Simulation summary

CsV2Br8 [#2] was studied in r2SCAN+U+rVV10, where its E above hull equals 86 meV/atom, its electronic density of states at the Fermi level N(EF) equals 0.40 per eV per atom, its bare Sommerfeld coefficient equals 10.4 mJ/(mol K²) and its calculated density equals 3.91 g/cm3.